DFT results

Task: estimate the r2SCAN result for Cs₂GeIF₅ [P6̄, no. 174].
Answer: unit cell volume 250.0 Å³ and number of formula units Z 1

Q: What does PET-OMat-S (machine-learned potential) give for Be₄ZnSe₅ [R3m, no. 160]?
A: The unit cell volume (hexagonal axes, 30 atoms) is 557.2 Å³ and the volume per atom is 18.57 Å³.

Q: What does SCAN give for CaSnSe2 [P4/mmm]?
A: The unit cell volume is 106.4 Å³, the number of atoms in the cell is 4 and the volume per atom is 26.60 Å³.

Q: What does HSE06 give for MnN [R3m, no. 160]?
A: The unit cell volume (hexagonal axes, Z = 3) is 69.90 Å³.

Q: What does HSE06 give for HfAuPtZn [F-43m]?
A: The unit cell volume (16 atoms) is 272.7 Å³.

Task: estimate the r2SCAN result for Al3PAs2 [Cmc21].
Answer: unit cell volume (Z = 4) 528.8 Å³

Task: estimate the LDA result for ZrNi₂Ge [P6₃/mmc, no. 194].
Answer: unit cell volume 109.8 Å³, number of formula units Z 2 and volume per atom 13.73 Å³

Q: What does r2SCAN+rVV10 give for AgZn2Al [Pmmn]?
A: The unit cell volume (8 atoms) is 121.3 Å³.

Q: What does LDA give for t-Se?
A: The unit cell volume is 68.77 Å³, the number of atoms in the cell is 3 and the volume per atom is 22.92 Å³.

Task: estimate the PBEsol result for rhodochrosite (MnCO3) [R-3c].
Answer: unit cell volume (hexagonal axes, Z = 6) 299.7 Å³

Q: What does PBEsol give for NbReGe₂Si₂ [Cm, no. 8]?
A: The unit cell volume (12 atoms) is 172.4 Å³.

Task: estimate the r2SCAN result for SiP₂O₇ [Pa3̄, no. 205].
Answer: unit cell volume (Z = 4) 449.6 Å³ and volume per atom 11.24 Å³

Q: What does revPBE+D3(BJ) give for β-tin Si?
A: The unit cell volume (4 atoms) is 57.07 Å³.

Q: What does HISS give for LaGaSiN [P4/nmm, no. 129]?
A: The unit cell volume is 140.9 Å³ and the number of formula units Z is 2.

Q: What does PBEsol give for SrSe₄ [Cmmm, no. 65]?
A: The unit cell volume is 269.5 Å³ and the number of formula units Z is 2.

Task: estimate the HSE06 result for pyrochlore Sm₂Zr₂O₇.
Answer: unit cell volume 1192 Å³ and number of atoms in the cell 88